Simulation summary

Ba2Ni2Al (#15)
functional: DFT-r2SCAN
electron occupation of the 5p subshell per barium atom: 6.0
DOS-weighted average of E − E_F over occupied Ba 5p states: -13.90 eV
electron occupation of the 3d subshell per nickel atom: 9.1
DOS-weighted average of E − E_F over occupied Ni 3d states: -1.46 eV
electron occupation of the 3p subshell per aluminum atom: 2.8
DOS-weighted average of E − E_F over occupied Al 3p states: -2.16 eV

Ca2SnO4 (#55), Ti-on-Sn substitution (Ti_Sn)
functional: r2SCAN, against HSE06's band edges
donor ionization energy: 3.65 eV
acceptor CTL w.r.t. VBM: 4.42 eV
trap depth of the deepest defect level, relative to the nearest band edge: 0.85 eV

In2UBr4Cl2 (#12)
functional: r2SCAN+U
mean In Bader volume: 35.5 Å³
mean U Bader volume: 19.7 Å³
mean Br Bader volume: 39.5 Å³
mean Cl Bader volume: 33.8 Å³

CuCo4GaS8 (#216)
functional: DFT-r2SCAN
static ε_r: 15

Au6Zn2In (C2/m)
functional: DFT-r2SCAN
Au–Zn nearest-neighbor distance: 2.56 angstrom
Au–In nearest-neighbor distance: 2.88 angstrom

KBi2CuS4 (Cmc21), S vacancy, site 4a at 0 0.43 0.01, in the growth that favours it most
functional: r2SCAN with HSE06 band edges
remark: further charges may be stable
E_form (E_F at midgap): 0.97 eV

Pt3In2As (#63)
functional: DFT-r2SCAN
formation energy per atom: -0.6 eV/atom

Cs2HfBrI5 (#107)
functional: DFT-PBEsol
atomic volume: 42 Å3/atom

Lu6WO12 (#148), n-type carriers
functional: r2SCAN with spin–orbit coupling
remark: The electrons are so heavy that they may hop rather than move in bands, which the calculation assumes
largest ratio of power factor to scattering time at 300 K: 4.7 ×10¹⁰ W/(m K² s)
largest ratio of power factor to scattering time at 600 K: 3.2 ×10¹⁰ W/(m K² s)
largest ratio of power factor to scattering time at 900 K: 2.6 ×10¹⁰ W/(m K² s)

MoO3 (#176), native Mo interstitial (Mo_i)
functional: r2SCAN with HSE06 band edges
remark: further charges may be stable
ZPL energy for hole capture by the +4 charge state: 2.28 eV
E_rel (h⁺ capture at q = +4): 1.48 eV
PL peak position for radiative hole capture by the +4 charge state: 0.79 eV
emission bandwidth at 300 K for hole capture by a center of charge +4: 0.72 eV

Na6Si2S7 (#15)
functional: r2SCAN with spin–orbit coupling
hole-band spin splitting: 0.00 meV
linear-in-k valence-band spin-splitting parameter: 0.00 eV Å
conduction-electron spin splitting: 0.00 meV
spin-splitting strength α in the conduction band: 0.00 eV Å

Ti3RhCo2 (#123)
functional: DFT-HSE06
remark: doubtful
formation energy per atom: -0.7 eV/atom

Sr2CaMoO6 (#12)
functional: DFT-r2SCAN
Ca quadrupolar coupling constant C_Q (absolute value): 1.39 MHz
highest zero-field quadrupole resonance frequency of the Ca nuclei: 0.298 MHz
V_zz(Mo): 1.34 ×10²¹ V/m²
η_Q(Mo): 0.75
Mo quadrupolar coupling constant C_Q (absolute value): 0.713 MHz
highest zero-field quadrupole resonance frequency of the Mo nuclei: 0.197 MHz

SrMoNiP2 (#119)
functional: DFT-r2SCAN
CIE L*: 72
CIELAB a*: -4
b* value: 7
CIELAB chroma C*: 8

LaLuCu2O5 (#8)
functional: DFT-r2SCAN
atomic volume: 13 Å3/atom

Rb4CdP2 (R-3m)
functional: HSEsol
effective mass of electrons: 0.27 m₀